Simulation summary

Formula  Space group  Theory  Result
CuGa2Al intermetallic  P21/m, #11  r2SCAN  imaginary part of the interband dielectric function at 3 eV 16; imaginary part of the interband dielectric function at 5 eV 4.6
ScHf2Al9  P4/mmm  r2SCAN  imaginary part of the interband dielectric function at 3 eV 20; imaginary part of the interband dielectric function at 5 eV 12
Ta3V8Pt  R3m  r2SCAN  imaginary part of the interband dielectric function at 3 eV 19; imaginary part of the interband dielectric function at 5 eV 15
yttrium ruthenium phosphide YRuP  Pnma, #62  r2SCAN  imaginary part of the interband dielectric function at 0.5 eV 20; imaginary part of the interband dielectric function at 0.75 eV 29; imaginary part of the interband dielectric function at 1 eV 33; imaginary part of the interband dielectric function at 1.25 eV 25; imaginary part of the interband dielectric function at 1.5 eV 22; imaginary part of the interband dielectric function at 2 eV 13
BaAu2In2 intermetallic  C2/m, #12  r2SCAN  imaginary part of the interband dielectric function at 3 eV 7.6; imaginary part of the interband dielectric function at 5 eV 5.3
Cr2Al intermetallic  P-3m1, #164  r2SCAN  imaginary part of the interband dielectric function at 0.5 eV 8.3; imaginary part of the interband dielectric function at 0.75 eV 26; imaginary part of the interband dielectric function at 1 eV 29; imaginary part of the interband dielectric function at 1.25 eV 24; imaginary part of the interband dielectric function at 1.5 eV 21; imaginary part of the interband dielectric function at 2 eV 28
NbPt3Al2 intermetallic  P4/mmm, #123  r2SCAN  imaginary part of the interband dielectric function at 0.5 eV 43; imaginary part of the interband dielectric function at 0.75 eV 45; imaginary part of the interband dielectric function at 1 eV 37; imaginary part of the interband dielectric function at 1.25 eV 30; imaginary part of the interband dielectric function at 1.5 eV 24; imaginary part of the interband dielectric function at 2 eV 16
LaAuGa5 intermetallic  P4/mmm, #123  r2SCAN  imaginary part of the interband dielectric function at 3 eV 14; imaginary part of the interband dielectric function at 5 eV 6.5